Computed values

Calculations on orthorhombic Dy3 Ga1 O6 (Cmc2_1) (at 600 K) with r2SCAN yield an ω at 50% κ_ph accumulation (100 nm grains) of 59 cm⁻¹ and an ω at 90% κ_ph accumulation (100 nm grains) of 190 cm⁻¹. Calculations on hexagonal In1 Lu1 O3 (P6_3cm) (at 600 K) with r2SCAN yield an ω at 50% κ_ph accumulation (100 nm grains) of 65 cm⁻¹ and an ω at 90% κ_ph accumulation (100 nm grains) of 148 cm⁻¹.